Simulation summary

We ran r²SCAN+rVV10 on AgTe<sub>2</sub>Se (space group No. 139) and found that its CIE L* is 95, its CIELAB a* is -4, its color parameter b* is 11 and its colour coordinate C* (CIELAB) is 12. When Sn<sub>4</sub>Y<sub>5</sub> (space group No. 193) is calculated with DFT-r2SCAN, the CIE L* is 75, the CIELAB a* is 2, the color parameter b* is 4 and the colour coordinate C* (CIELAB) is 4. We ran DFT-r2SCAN on InAs3 (space group R-3m) and found that its CIE L* is 76, its CIELAB a* is 2, its color parameter b* is 1 and its colour coordinate C* (CIELAB) is 2. When Co<sub>2</sub>Zr<sub>8</sub>C (space group No. 12) is calculated with DFT-r2SCAN, the CIE L* is 78, the CIELAB a* is 0.00, the color parameter b* is 2 and the colour coordinate C* (CIELAB) is 2. When FeLaGeN (space group No. 129) is calculated with DFT-r2SCAN, the CIE L* is 66, the CIELAB a* is 7, the color parameter b* is 1 and the colour coordinate C* (CIELAB) is 7. When Zn<sub>3</sub>Rh<sub>5</sub> (space group No. 65) is calculated with DFT-r2SCAN, the CIE L* is 86, the CIELAB a* is 0.00, the color parameter b* is 6 and the colour coordinate C* (CIELAB) is 6. We ran DFT-r2SCAN on Ga<sub>2</sub>Nb<sub>4</sub>CN (space group No. 164) and found that its CIE L* is 77, its CIELAB a* is 3, its color parameter b* is -1 and its colour coordinate C* (CIELAB) is 3. When BiAuZr<sub>6</sub> (space group No. 200) is calculated with DFT-r2SCAN, the CIE L* is 83, the CIELAB a* is 6, the color parameter b* is 5 and the colour coordinate C* (CIELAB) is 8. When Y4ZrAl5 (space group P4/mmm) is calculated with DFT-r2SCAN, the CIE L* is 82, the CIELAB a* is 0.00, the color parameter b* is 3 and the colour coordinate C* (CIELAB) is 3. We ran DFT-r2SCAN on Zn<sub>4</sub>Cu<sub>4</sub>Zr<sub>3</sub> (space group No. 12) and found that its CIE L* is 77, its CIELAB a* is 0.00, its color parameter b* is 4 and its colour coordinate C* (CIELAB) is 4. We ran DFT-r2SCAN on Zn<sub>2</sub>Ag<sub>3</sub>La (space group No. 63) and found that its CIE L* is 84, its CIELAB a* is -3, its color parameter b* is 6 and its colour coordinate C* (CIELAB) is 7. We ran DFT-r2SCAN on Al<sub>2</sub>GaTi (space group No. 123) and found that its CIE L* is 75, its CIELAB a* is -6, its color parameter b* is 1 and its colour coordinate C* (CIELAB) is 6. We ran DFT-r2SCAN on Ir<sub>3</sub>ScLa<sub>2</sub>Ge<sub>4</sub> (space group No. 115) and found that its CIE L* is 72, its CIELAB a* is 1, its color parameter b* is 1 and its colour coordinate C* (CIELAB) is 2. When ZnCo<sub>4</sub>Fe (space group No. 65) is calculated with DFT-r2SCAN, the CIE L* is 81, the CIELAB a* is 0.00, the color parameter b* is 4 and the colour coordinate C* (CIELAB) is 4. When PaRuAsH (space group P4/nmm) is calculated with DFT-r2SCAN, the CIE L* is 74, the CIELAB a* is 1, the color parameter b* is -5 and the colour coordinate C* (CIELAB) is 6. When Al<sub>4</sub>Ga<sub>3</sub>Zn (space group No. 53) is calculated with DFT-r2SCAN, the CIE L* is 97, the CIELAB a* is 0.00, the color parameter b* is 0.00 and the colour coordinate C* (CIELAB) is 0.00. When PtNi<sub>2</sub>Sc<sub>4</sub> (space group No. 166) is calculated with DFT-r2SCAN, the CIE L* is 72, the CIELAB a* is 1, the color parameter b* is 3 and the colour coordinate C* (CIELAB) is 3. When Zn<sub>2</sub>Pd<sub>8</sub>As (space group No. 71) is calculated with DFT-r2SCAN, the CIE L* is 82, the CIELAB a* is 0.00, the color parameter b* is 5 and the colour coordinate C* (CIELAB) is 5. When Pd<sub>3</sub>HfMg (space group No. 8) is calculated with DFT-r2SCAN, the CIE L* is 75, the CIELAB a* is -1, the color parameter b* is -1 and the colour coordinate C* (CIELAB) is 2. When Al<sub>3</sub>Cu<sub>2</sub>La<sub>3</sub> (space group No. 63) is calculated with DFT-r2SCAN, the CIE L* is 82, the CIELAB a* is -3, the color parameter b* is 0.00 and the colour coordinate C* (CIELAB) is 3. We ran DFT-r2SCAN on barium iridium trioxide (space group No. 194) and found that its CIE L* is 41, its CIELAB a* is 4, its color parameter b* is -9 and its colour coordinate C* (CIELAB) is 10. When TiSi2 (space group Pnma) is calculated with DFT-r2SCAN, the CIE L* is 78, the CIELAB a* is 1, the color parameter b* is 1 and the colour coordinate C* (CIELAB) is 2. When Fe<sub>5</sub>Sc (space group No. 216) is calculated with DFT-r2SCAN, the CIE L* is 81, the CIELAB a* is 6, the color parameter b* is 4 and the colour coordinate C* (CIELAB) is 7. When Ga<sub>3</sub>Rh<sub>4</sub>YLa<sub>2</sub> (space group No. 115) is calculated with DFT-r2SCAN, the CIE L* is 77, the CIELAB a* is -2, the color parameter b* is 2 and the colour coordinate C* (CIELAB) is 2. We ran DFT-r2SCAN on Pd<sub>3</sub>Y<sub>4</sub>Si (space group No. 25) and found that its CIE L* is 77, its CIELAB a* is -2, its color parameter b* is 8 and its colour coordinate C* (CIELAB) is 8. We ran DFT-r2SCAN on CaPd2P (space group Cmcm) and found that its CIE L* is 72, its CIELAB a* is 0.00, its color parameter b* is 6 and its colour coordinate C* (CIELAB) is 6. When InRhTi (space group No. 189) is calculated with DFT-r2SCAN, the CIE L* is 80, the CIELAB a* is 1, the color parameter b* is 4 and the colour coordinate C* (CIELAB) is 4. We ran DFT-r2SCAN on CuNiSr<sub>2</sub>N (space group No. 123) and found that its CIE L* is 73, its CIELAB a* is 0.00, its color parameter b* is -2 and its colour coordinate C* (CIELAB) is 2. When Rh<sub>3</sub>Ge<sub>2</sub> (space group No. 63) is calculated with DFT-r2SCAN, the CIE L* is 77, the CIELAB a* is -1, the color parameter b* is 3 and the colour coordinate C* (CIELAB) is 3. When Hf<sub>4</sub>C<sub>2</sub>TeSe (space group No. 187) is calculated with DFT-r2SCAN, the CIE L* is 73, the CIELAB a* is 2, the color parameter b* is 10 and the colour coordinate C* (CIELAB) is 10. When half-Heusler BiPtSc is calculated with DFT-r2SCAN, the CIE L* is 76, the CIELAB a* is 2, the color parameter b* is -3 and the colour coordinate C* (CIELAB) is 3. We ran DFT-r2SCAN on Ta<sub>3</sub>Zr<sub>4</sub> (space group No. 191) and found that its CIE L* is 81, its CIELAB a* is 3, its color parameter b* is 1 and its colour coordinate C* (CIELAB) is 3.